Calculated properties

Crystal; Space group; System; Functional; Remark; Result
wurtsalt ZnZrN2; P3m1; Zr on Zn's site, in equilibrium with the phases into which the crystal would decompose; r2SCAN with HSE06 band edges; further charges may be stable; formation energy E_f of the defect with charge +2 for a Fermi level at the top of the valence band -2.37 eV
A15 V3Pt; Pm-3n; +1.6% biaxial strain in the (001) plane; CHGNet 0.3.0 (machine-learned potential); -; frequency of the lowest Γ-point optical mode (negative values denote imaginary frequencies) -135.3 cm-1
h-BN; -; H–B defect pair (H_i–B_N); HSE; "B_N–H_i(-3) may not be converged; at or just beyond a band edge in HSE06"; "charge-state transition level (−3/−1) referenced to the VBM 5.78 eV; charge-state transition level (−3/−1) under the CBM -0.23 eV"
DyOs2Si2; I4/mmm; Fe-for-Os substitution (Fe_Os), doped with 25% iron; r²SCAN; -; "electronic DOS in a window of about ±0.4 eV centered on the Fermi energy 0.874 states/eV per atom; spin polarization P close to the Fermi level -48.60 %; net spin magnetisation per cell 11.4 μB; largest local spin magnetic moment μ_spin 4.646 μB"
BrCa2N; R-3m; positive charge carriers (holes); HSE06+SOC; The holes are so heavy that they may hop rather than move in bands, which the calculation assumes; "peak thermoelectric power factor per relaxation time at room temperature 36 ×10¹⁰ W/(m K² s); peak thermoelectric power factor per relaxation time at 600 K 34 ×10¹⁰ W/(m K² s); peak thermoelectric power factor per relaxation time at 900 K 35 ×10¹⁰ W/(m K² s)"
GeO9Rb2Si3; P6_3/m; 600 K; r²SCAN; -; "a-axis phonon thermal conductivity κ_ph 2.1 W/mK; b-axis lattice thermal conductivity 2.1 W/mK; phonon thermal conductivity parallel to c 3.2 W/mK"
Hf2N2S; P-3m1; under uniaxial strain of +2.25% in the [0001] direction; WC; -; calculated minimum direct energy gap 1.970 eV
AlCoGaO4; P4_122; 600 K; r2SCAN+U; -; "lattice thermal conductivity along the a axis within a single 100 nm grain 5.1 W/mK; lattice thermal conductivity κ_L of an individual 100 nm crystallite along the b axis 5.1 W/mK; grain-interior phonon thermal conductivity parallel to c at 100 nm grain size 5.8 W/mK"
O8RbSe2Tl3; P-3m1; -; r²SCAN; -; "energy above the hull (EAH) 10 meV atom⁻¹; cohesive energy 3.54 eV per atom; density 6.08 g/cm³; formation energy with SOC -1.018 eV per atom"
Ca2Na3O6Ru; C2/m; -; r²SCAN; -; "zz component of the Ca electric-field-gradient tensor in its principal axis system 2.86 ×10²¹ V/m²; EFG asymmetry parameter η at the Ca site 0.19; Ca quadrupolar coupling magnitude 2.82 MHz; highest NQR transition frequency for Ca 0.601 MHz; zz component of the Ru electric-field-gradient tensor in its principal axis system -1.84 ×10²¹ V/m²; EFG asymmetry parameter η at the Ru site 0.24"
AgBa2F12Ni3; C2/m; -; HSE; -; calculated energy band gap 1.87 eV
glassy 63Ta2O5-24Al2O3-13La2O3 (mol%); -; -; r2SCAN+rVV10; a learned potential made the glass; "average Born effective charge of Al 3.14 e; average Born effective charge of La 4.37 e; average Born effective charge of O -2.28 e; average Born effective charge of Ta 5.62 e"